Computed values

r²SCAN gives TiFeNi2 [P4/mmm] a net magnetization of 0.46 T and a spin polarization of the density of states at the Fermi level of -87 %.

mBEEF gives NdAuIn3 [I4mm] (at the lattice parameters of NdCuIn3) a near-Fermi-level density of states (DOS, window half-width ≈ 0.2 eV) of 1.462 states/eV per atom, a degree of spin polarisation around E_F of 77.68 % and a highest spin moment of any atom of 3.090 μB.